LaAl4 (space group #139)
functional: r2SCAN meta-GGA
temperature derivative of thermal pressure in the a direction at room temperature: 3.1 MPa/K
∂Pb/∂T at constant strain at room temperature: 3.1 MPa/K
thermal pressure slope ∂Pth/∂T along c at room temperature: 2.5 MPa/K

zircon LuVO4
functional: r2SCAN meta-GGA
temperature derivative of thermal pressure in the a direction at room temperature: 1.2 MPa/K
∂Pb/∂T at constant strain at room temperature: 1.2 MPa/K
thermal pressure slope ∂Pth/∂T along c at room temperature: 3.1 MPa/K

chalcopyrite BeSnAs2
functional: r2SCAN meta-GGA
temperature derivative of thermal pressure in the a direction at room temperature: 1.3 MPa/K
∂Pb/∂T at constant strain at room temperature: 1.3 MPa/K
thermal pressure slope ∂Pth/∂T along c at room temperature: 1.3 MPa/K

SrAg2Si2 (space group I4/mmm)
functional: r2SCAN meta-GGA
temperature derivative of thermal pressure in the a direction at room temperature: 4.0 MPa/K
∂Pb/∂T at constant strain at room temperature: 4.0 MPa/K
thermal pressure slope ∂Pth/∂T along c at room temperature: 3.3 MPa/K